Computed values

Calculations on CuPdSr (P-6m2) with r2SCAN yield a states at the Fermi level of 0.33 per eV per atom.